Within DFT (r2SCAN), CaAlB4 (space group Cmmm) is found to have a share of sunlight that a flat surface absorbs of 55 %, a plasmonic quality −ε1/ε2 at 555 nm of 0.00, a reflectance at 555 nm of 34 %, a transmittance of daylight through a film 10 nm thick of 46 %, a contrast of the reflectance between polarisations at 555 nm of 12 points and a ratio of the second-greatest to the greatest of the three principal plasma energies of 0.55. ThSi2-type BaGe2 (space group I4_1/amd, #141) was studied in DFT (r2SCAN), where its share of sunlight that a flat surface absorbs equals 50 %, its plasmonic quality −ε1/ε2 at 300 nm equals 0.20, its reflectance at 300 nm equals 46 %, its transmittance of daylight through a film 10 nm thick equals 45 %, its contrast of the reflectance between polarisations at 300 nm equals 9 points and its ratio of the second-greatest to the greatest of the three principal plasma energies equals 1. LiLu2Ir (space group Fm-3m, #225) was studied in DFT (r2SCAN), where its share of sunlight that a flat surface absorbs equals 51 %, its plasmonic quality −ε1/ε2 at 633 nm equals 0.00, its reflectance at 633 nm equals 38 %, its transmittance of daylight through a film 10 nm thick equals 42 %, its contrast of the reflectance between polarisations at 633 nm equals 0 points and its ratio of the second-greatest to the greatest of the three principal plasma energies equals 1. Within DFT (r2SCAN), CsCl-type LuRh is found to have a share of sunlight that a flat surface absorbs of 39 %, a plasmonic quality −ε1/ε2 at 633 nm of 0.60, a reflectance at 633 nm of 58 % and a transmittance of daylight through a film 10 nm thick of 45 %. LiZnIn (space group P63/mmc) was studied in DFT (r2SCAN), where its share of sunlight that a flat surface absorbs equals 27 %, its plasmonic quality −ε1/ε2 at 300 nm equals 2.20, its reflectance at 300 nm equals 78 %, its transmittance of daylight through a film 10 nm thick equals 16 % and its contrast of the reflectance between polarisations at 300 nm equals 6 points. Within DFT (r2SCAN), Na2Pd (space group I4/mcm, #140) is found to have a share of sunlight that a flat surface absorbs of 39 %, a plasmonic quality −ε1/ε2 at 633 nm of 0.53, a reflectance at 633 nm of 59 %, a transmittance of daylight through a film 10 nm thick of 48 %, a contrast of the reflectance between polarisations at 633 nm of 27 points and a ratio of the second-greatest to the greatest of the three principal plasma energies of 0.60. Within DFT (r2SCAN), Sc3CoC4 (space group Immm) is found to have a share of sunlight that a flat surface absorbs of 55 %, a plasmonic quality −ε1/ε2 at 633 nm of 0.00, a reflectance at 633 nm of 47 % and a share of daylight that a film 10 nm thick passes of 30 %. Within r2SCAN+rVV10, CsTh2Se6 (space group Immm, #71) is found to have a share of sunlight that a flat surface absorbs of 63 %, a plasmonic quality −ε1/ε2 at 633 nm of 0.00, a reflectance at 633 nm of 34 % and a contrast of the reflectance between polarisations at 633 nm of 41 points. Within r2SCAN+rVV10, BaHg2Bi (space group Fm-3m) is found to have a share of sunlight that a flat surface absorbs of 41 %, a plasmonic quality −ε1/ε2 at 555 nm of 0.09, a reflectance at 555 nm of 55 %, a transmittance of daylight through a film 10 nm thick of 21 %, a contrast of the reflectance between polarisations at 555 nm of 0 points and a ratio of the second-greatest to the greatest of the three principal plasma energies of 1. Within r2SCAN+rVV10, BaCdSb2 (space group I4/mmm, #139) is found to have a share of sunlight that a flat surface absorbs of 55 %, a plasmonic quality −ε1/ε2 at 555 nm of 0.00, a reflectance at 555 nm of 28 %, a transmittance of daylight through a film 10 nm thick of 46 % and a contrast of the reflectance between polarisations at 555 nm of 13 points. ZrCl (space group P-3m1, #164) was studied in DFT (r2SCAN), where its share of sunlight that a flat surface absorbs equals 58 %, its plasmonic quality −ε1/ε2 at 633 nm equals 0.00, its reflectance at 633 nm equals 42 % and its transmittance of daylight through a film 10 nm thick equals 34 %. LiZrPt2 (space group P4/mmm, #123) was studied in DFT (r2SCAN), where its share of sunlight that a flat surface absorbs equals 45 %, its plasmonic quality −ε1/ε2 at 350 nm equals 0.01, its reflectance at 350 nm equals 46 %, its transmittance of daylight through a film 10 nm thick equals 23 %, its contrast of the reflectance between polarisations at 350 nm equals 5 points and its ratio of the second-greatest to the greatest of the three principal plasma energies equals 1. Within r2SCAN+rVV10, BaPt2P2 (space group P4/mmm) is found to have a share of sunlight that a flat surface absorbs of 52 %, a plasmonic quality −ε1/ε2 at 633 nm of 0.00, a reflectance at 633 nm of 43 %, a transmittance of daylight through a film 10 nm thick of 41 %, a contrast of the reflectance between polarisations at 633 nm of 2 points and a ratio of the second-greatest to the greatest of the three principal plasma energies of 1. Within DFT (r2SCAN), Ta4ReP5 (space group I4/m, #87) is found to have a share of sunlight that a flat surface absorbs of 34 %, a plasmonic quality −ε1/ε2 at 532 nm of 0.34, a reflectance at 532 nm of 60 % and a transmittance of daylight through a film 10 nm thick of 19 %. Within DFT (r2SCAN), ZrTa5C3 (space group P31m, #157) is found to have a share of sunlight that a flat surface absorbs of 48 %, a plasmonic quality −ε1/ε2 at 450 nm of 0.00, a reflectance at 450 nm of 45 % and a contrast of the reflectance between polarisations at 450 nm of 2 points. Within DFT (r2SCAN), CaAl3Ge (space group I4mm, #107) is found to have a share of sunlight that a flat surface absorbs of 40 %, a plasmonic quality −ε1/ε2 at 250 nm of 1.39, a reflectance at 250 nm of 69 % and a transmittance of daylight through a film 10 nm thick of 16 %. Within DFT (r2SCAN), LiMg2Zn3 (space group P63/mmc) is found to have a share of sunlight that a flat surface absorbs of 21 %, a plasmonic quality −ε1/ε2 at 300 nm of 2.53, a reflectance at 300 nm of 80 %, a transmittance of daylight through a film 10 nm thick of 14 % and a contrast of the reflectance between polarisations at 300 nm of 6 points. Within DFT (r2SCAN), MgTi5N6 (space group C2/m, #12) is found to have a share of sunlight that a flat surface absorbs of 38 %, a transmittance of daylight through a film 200 nm thick of 0.0 % and a ratio of the second-greatest to the greatest of the three principal plasma energies of 0.84. CaTl3 (space group Pm-3m, #221) was studied in DFT (r2SCAN), where its share of sunlight that a flat surface absorbs equals 14 %, its plasmonic quality −ε1/ε2 at 532 nm equals 2.82, its reflectance at 532 nm equals 85 %, its transmittance of daylight through a film 10 nm thick equals 35 % and its contrast of the reflectance between polarisations at 532 nm equals 0 points. NbSbS2 (space group P6_3/mmc, #194) was studied in DFT (r2SCAN), where its share of sunlight that a flat surface absorbs equals 45 %, its plasmonic quality −ε1/ε2 at 633 nm equals 0.11, its reflectance at 633 nm equals 53 % and its transmittance of daylight through a film 10 nm thick equals 33 %. Within DFT (r2SCAN), BaPtGe (space group P2_13, #198) is found to have a share of sunlight that a flat surface absorbs of 53 %, a plasmonic quality −ε1/ε2 at 633 nm of 0.00, a reflectance at 633 nm of 41 % and a transmittance of daylight through a film 10 nm thick of 31 %. Within DFT (r2SCAN), LuCo3B2 (space group P6/mmm) is found to have a share of sunlight that a flat surface absorbs of 44 %, a plasmonic quality −ε1/ε2 at 633 nm of 0.11 and a reflectance at 633 nm of 57 %. Within DFT (r2SCAN), MgPtGa2 (space group Fm-3m, #225) is found to have a share of sunlight that a flat surface absorbs of 37 %, a plasmonic quality −ε1/ε2 at 633 nm of 0.14, a reflectance at 633 nm of 61 %, a transmittance of daylight through a film 10 nm thick of 19 %, a contrast of the reflectance between polarisations at 633 nm of 0 points and a mean ε2 of the transitions between bands from 800 to 2500 nm of 32.5. Within DFT (r2SCAN), alpha-Nb2C (space group Pnma, #62) is found to have a share of sunlight that a flat surface absorbs of 44 %, a plasmonic quality −ε1/ε2 at 633 nm of 0.00, a reflectance at 633 nm of 54 %, a transmittance of daylight through a film 10 nm thick of 20 %, a contrast of the reflectance between polarisations at 633 nm of 4 points and a ratio of the second-greatest to the greatest of the three principal plasma energies of 0.86.